Computed values

## tetragonal aluminum bismuth antimonide Al2BiSb (space group I-42d)
G0W0 with spin-orbit coupling results
calculated band-gap energy: 1.1 eV

## trigonal radium calcium tantalum oxide Ra3CaTa2O9 (space group P-3m1)
DFT-HSE06 results
calculated band-gap energy: 4.9 eV

## trigonal potassium gallium thorium bromide KGaThBr6 (space group P-31c)
DFT-HSE06 results
calculated band-gap energy: 4.5 eV

## monoclinic lithium monophosphide (space group P21/c)
DFT-r2SCAN results
calculated band-gap energy: 1.1 eV